First-principles data

formula	space group	theory	result
Zr₅S₄Se₆	C2/m, monoclinic	r2SCAN+D3(BJ)	unit cell volume 733.7 Å³; number of formula units Z 2; volume per atom 24.46 Å³
Na₂TaNbS₆	R3, rhombohedral	PET-OMat-S (machine-learned potential)	unit cell volume (hexagonal axes) 665.1 Å³; number of atoms in the cell 30
Cs₂RbTlCl₄	I4/mmm, tetragonal	r2SCAN	unit cell volume (16 atoms) 624.4 Å³
KSnSe₂S	P1̄, triclinic	LDA	unit cell volume (Z = 2) 281.2 Å³
Ca₂MgHgAs₄	I4̄m2, tetragonal	r2SCAN	unit cell volume (16 atoms) 363.0 Å³
SnGe₄Si₇	P3m1, trigonal	r2SCAN	unit cell volume 264.1 Å³; number of atoms in the cell 12
SrAgIn	C2/m, monoclinic	r2SCAN	unit cell volume 332.1 Å³; number of atoms in the cell 12
Ag₆AsPS₈	Pm, monoclinic	PBEsol	unit cell volume 338.7 Å³; number of atoms in the cell 16